r2SCAN predicts that Ba1 Cr2 K2 O8 (No. 166) has a vibrational contribution to the free energy at 50 K of 65 meV/atom, a vibrational contribution to the free energy at 100 K of 62 meV/atom, a vibrational contribution to the free energy at 200 K of 47 meV/atom, a vibrational contribution to the free energy at 298 K of 24 meV/atom, a vibrational contribution to the free energy at 600 K of -83 meV/atom and a vibrational contribution to the free energy at 1000 K of -279 meV/atom.
r2SCAN predicts that Ca3 Ga1 Na3 P4 (No. 186) has a vibrational contribution to the free energy at 50 K of 34 meV/atom, a vibrational contribution to the free energy at 100 K of 31 meV/atom, a vibrational contribution to the free energy at 200 K of 14 meV/atom, a vibrational contribution to the free energy at 298 K of -13 meV/atom, a vibrational contribution to the free energy at 600 K of -139 meV/atom and a vibrational contribution to the free energy at 1000 K of -365 meV/atom.
r2SCAN predicts that Cd2 Pd1 Sr1 (No. 63) has a vibrational contribution to the free energy at 50 K of 16 meV/atom, a vibrational contribution to the free energy at 100 K of 9 meV/atom, a vibrational contribution to the free energy at 200 K of -22 meV/atom, a vibrational contribution to the free energy at 298 K of -64 meV/atom, a vibrational contribution to the free energy at 600 K of -239 meV/atom and a vibrational contribution to the free energy at 1000 K of -531 meV/atom.
r2SCAN predicts that CaLu2O4 (Cmcm) has a vibrational contribution to the free energy at 50 K of 55 meV/atom, a vibrational contribution to the free energy at 100 K of 53 meV/atom, a vibrational contribution to the free energy at 200 K of 42 meV/atom, a vibrational contribution to the free energy at 298 K of 23 meV/atom, a vibrational contribution to the free energy at 600 K of -75 meV/atom and a vibrational contribution to the free energy at 1000 K of -261 meV/atom.
r2SCAN gives Al4 B6 O15 (No. 146) a vibrational contribution to the free energy at 50 K of 118 meV/atom, a vibrational contribution to the free energy at 100 K of 118 meV/atom, a vibrational contribution to the free energy at 200 K of 114 meV/atom, a vibrational contribution to the free energy at 298 K of 107 meV/atom, a vibrational contribution to the free energy at 600 K of 56 meV/atom and a vibrational contribution to the free energy at 1000 K of -59 meV/atom.
r2SCAN gives CoGaGe (P4/nmm) a vibrational contribution to the free energy at 50 K of 33 meV/atom, a vibrational contribution to the free energy at 100 K of 30 meV/atom, a vibrational contribution to the free energy at 200 K of 14 meV/atom, a vibrational contribution to the free energy at 298 K of -13 meV/atom, a vibrational contribution to the free energy at 600 K of -138 meV/atom and a vibrational contribution to the free energy at 1000 K of -364 meV/atom.
r2SCAN gives HfRh3 (Pm-3m) a vibrational contribution to the free energy at 50 K of 28 meV/atom, a vibrational contribution to the free energy at 100 K of 24 meV/atom, a vibrational contribution to the free energy at 200 K of 5 meV/atom, a vibrational contribution to the free energy at 298 K of -25 meV/atom, a vibrational contribution to the free energy at 600 K of -162 meV/atom and a vibrational contribution to the free energy at 1000 K of -403 meV/atom.
r2SCAN predicts that B1 Ba1 Bi1 O4 (No. 12) has a vibrational contribution to the free energy at 50 K of 74 meV/atom, a vibrational contribution to the free energy at 100 K of 71 meV/atom, a vibrational contribution to the free energy at 200 K of 56 meV/atom, a vibrational contribution to the free energy at 298 K of 34 meV/atom, a vibrational contribution to the free energy at 600 K of -67 meV/atom and a vibrational contribution to the free energy at 1000 K of -255 meV/atom.
r2SCAN predicts that cadmium metagermanate ilmenite (No. 148) has a vibrational contribution to the free energy at 50 K of 68 meV/atom, a vibrational contribution to the free energy at 100 K of 66 meV/atom, a vibrational contribution to the free energy at 200 K of 57 meV/atom, a vibrational contribution to the free energy at 298 K of 40 meV/atom, a vibrational contribution to the free energy at 600 K of -45 meV/atom and a vibrational contribution to the free energy at 1000 K of -214 meV/atom.
r2SCAN gives YScN2 (R-3m) a vibrational contribution to the free energy at 50 K of 61 meV/atom, a vibrational contribution to the free energy at 100 K of 60 meV/atom, a vibrational contribution to the free energy at 200 K of 53 meV/atom, a vibrational contribution to the free energy at 298 K of 37 meV/atom, a vibrational contribution to the free energy at 600 K of -47 meV/atom and a vibrational contribution to the free energy at 1000 K of -216 meV/atom.
r2SCAN predicts that LaCoGe (P4/nmm) has a vibrational contribution to the free energy at 50 K of 26 meV/atom, a vibrational contribution to the free energy at 100 K of 22 meV/atom, a vibrational contribution to the free energy at 200 K of 1 meV/atom, a vibrational contribution to the free energy at 298 K of -32 meV/atom, a vibrational contribution to the free energy at 600 K of -175 meV/atom and a vibrational contribution to the free energy at 1000 K of -424 meV/atom.
r2SCAN gives Ag6 Al1 F12 (No. 148) a vibrational contribution to the free energy at 50 K of 38 meV/atom, a vibrational contribution to the free energy at 100 K of 34 meV/atom, a vibrational contribution to the free energy at 200 K of 15 meV/atom, a vibrational contribution to the free energy at 298 K of -14 meV/atom, a vibrational contribution to the free energy at 600 K of -143 meV/atom and a vibrational contribution to the free energy at 1000 K of -374 meV/atom.
r2SCAN gives Tb3FeGaS7 (P63) a vibrational contribution to the free energy at 50 K of 36 meV/atom, a vibrational contribution to the free energy at 100 K of 32 meV/atom, a vibrational contribution to the free energy at 200 K of 14 meV/atom, a vibrational contribution to the free energy at 298 K of -13 meV/atom, a vibrational contribution to the free energy at 600 K of -141 meV/atom and a vibrational contribution to the free energy at 1000 K of -368 meV/atom.
r2SCAN predicts that sodium aurate (NaAuO2) (No. 63) has a vibrational contribution to the free energy at 50 K of 55 meV/atom, a vibrational contribution to the free energy at 100 K of 52 meV/atom, a vibrational contribution to the free energy at 200 K of 37 meV/atom, a vibrational contribution to the free energy at 298 K of 15 meV/atom, a vibrational contribution to the free energy at 600 K of -93 meV/atom and a vibrational contribution to the free energy at 1000 K of -291 meV/atom.
r2SCAN+rVV10 gives Cd1 Hg2 Mg1 Se4 (No. 121) a vibrational contribution to the free energy at 50 K of 22 meV/atom, a vibrational contribution to the free energy at 100 K of 14 meV/atom, a vibrational contribution to the free energy at 200 K of -16 meV/atom, a vibrational contribution to the free energy at 298 K of -57 meV/atom, a vibrational contribution to the free energy at 600 K of -225 meV/atom and a vibrational contribution to the free energy at 1000 K of -508 meV/atom.
r2SCAN predicts that CuMg3Sn2S8 (Imm2) has a vibrational contribution to the free energy at 50 K of 39 meV/atom, a vibrational contribution to the free energy at 100 K of 37 meV/atom, a vibrational contribution to the free energy at 200 K of 22 meV/atom, a vibrational contribution to the free energy at 298 K of -3 meV/atom, a vibrational contribution to the free energy at 600 K of -120 meV/atom and a vibrational contribution to the free energy at 1000 K of -335 meV/atom.